With r²SCAN+rVV10, we obtain for Ba<sub>2</sub>GeAs<sub>4</sub> [I-42d] a formation energy per atom of -0.9 eV atom⁻¹. With PBEsol+D3(BJ)+SOC, we obtain for Sn<sub>3</sub>Te [P4/mmm] (remark: doubtful) a density of states within about 0.4 eV of the Fermi energy of 0.485 states/eV per atom. Calculations on AuIrBa<sub>2</sub> [R3m] (+2.4% biaxial strain in (0001), no Poisson relaxation) with DFT-r2SCAN yield a Fermi velocity averaged over the Fermi surface of 2.129 10⁵ m/s and a mean in-plane stress σ<sub>∥</sub> (positive = tensile) of 2.084 GPa. With HSE06 + SOC, we obtain for n-type carriers in C<sub>2</sub>H<sub>2</sub>BrN<sub>3</sub>Zn [P2<sub>1</sub>/c] a peak τ-scaled power factor σS²/τ at room temperature of 9.1 ×10¹⁰ W/(m K² s), a peak τ-scaled power factor σS²/τ at 600 K of 11 ×10¹⁰ W/(m K² s) and a peak τ-scaled power factor σS²/τ at 900 K of 11 ×10¹⁰ W/(m K² s).